Simulation summary

compound	symmetry	system	theory	result
CaAgBiF₆	P4₂nm	-	r2SCAN	volumetric mass density 5.03 g/cm³
Pr₃Os	Pnma	-	r2SCAN	C11 88.7 GPa; C12 39.4 GPa; C13 40.4 GPa; C22 65.8 GPa; C23 35.3 GPa; C33 64.1 GPa
BaHf(AsO4)2	P-3	-	r2SCAN	bulk modulus 36 GPa
Ag₂Sc₂HfS₆	P-31m	holes	HSE06 + SOC	S at carrier concentration 1e+18 cm⁻³ and T = 900 K 731 μV K⁻¹; S at carrier concentration 1e+19 cm⁻³ and T = 900 K 533 μV K⁻¹; S at carrier concentration 1e+20 cm⁻³ and T = 900 K 336 μV K⁻¹; S at carrier concentration 1e+21 cm⁻³ and T = 900 K 143 μV K⁻¹
Sc2Ni2Bi	P4/mbm	-	r2SCAN	CIE L* 79; CIELAB a* 0.00; CIELAB b* 2; CIE 1976 a,b chroma 2
Sc₃Ru₂Zn	P4/mmm	-	r2SCAN	first-neighbor distance r(Sc–Ru) 2.72 angstrom; first-neighbor distance r(Sc–Zn) 2.91 angstrom
CoSbO₂Br	P2₁/m	-	r2SCAN+U+rVV10 shifted to the HSE06 gap	photon energy at which the direct absorption coefficient reaches 1 μm⁻¹ 3.68 eV; calculated excess of the optical onset over the energy gap 0.35 eV; photon energy at which the direct absorption coefficient reaches 10 μm⁻¹ 4.40 eV; direct-transition absorption coefficient α(589 nm) 0.00 per μm; ideal solar cell efficiency η (thickness L = 0.5 μm, direct absorption) 0.7 %
Rb₂Li₂GeO₄(010)	P-1	outermost layer O, subsurface Rb, from the bulk band edges	HSE06	surface EA -0.56 eV
YZn2Ga	Cmcm	(131) surface	r2SCAN	surface energy per unit area 1.17 J m⁻²
CuHg₂AlSe₄	I-4	neutral V_Cu, in the copper-rich limit	r2SCAN	energy of formation 0.45 eV
Ca₂GaGeN	P2₁/m	holes	HSE06 + SOC	S at carrier concentration 1e+18 cm⁻³ and T = 300 K 392 μV K⁻¹; S at carrier concentration 1e+19 cm⁻³ and T = 300 K 203 μV K⁻¹; S at carrier concentration 1e+20 cm⁻³ and T = 300 K 70 μV K⁻¹
Sr₂BiGaTe₅	Cmc2₁	-	r2SCAN+rVV10	Bi 6s PDOS per atom integrated over occupied states 2.0; normalized first moment of the occupied Bi 6s projected density of states about the VBM -10.46 eV; Bi 6p PDOS per atom integrated over occupied states 2.5; Ga 4s PDOS per atom integrated over occupied states 1.2; normalized first moment of the occupied Ga 4s projected density of states about the VBM -6.69 eV; Ga 4p PDOS per atom integrated over occupied states 1.9
CaHBr	P4/nmm	holes	HSE06 + SOC	largest ratio of power factor to scattering time at 300 K 9.6 ×10¹⁰ W/(m K² s); largest ratio of power factor to scattering time at 600 K 33 ×10¹⁰ W/(m K² s); largest ratio of power factor to scattering time at 900 K 53 ×10¹⁰ W/(m K² s)
Ni₇Pt	Fm-3m	-	r2SCAN	Re(ε) at 633 nm -14; imaginary part of the dielectric function at 633 nm 26
Ag₂GaSn	P4/mmm	-	r2SCAN	Fermi-level DOS projected onto Ag 4d orbitals (per eV per Ag atom) 0.050; Fermi-level DOS projected onto Ga 4s orbitals (per eV per Ga atom) 0.13; Fermi-level DOS projected onto Ga 4p orbitals (per eV per Ga atom) 0.32; Fermi-level DOS projected onto Sn 5s orbitals (per eV per Sn atom) 0.083; Fermi-level DOS projected onto Sn 5p orbitals (per eV per Sn atom) 0.39
Sc₆Ga₂ON	Fm-3m	-	r2SCAN	ω_p 3.14 eV; root-mean-square Fermi velocity 3.35 ×10⁵ m/s; product of resistivity and mean free path 17.6 ×10⁻¹⁶ Ω m²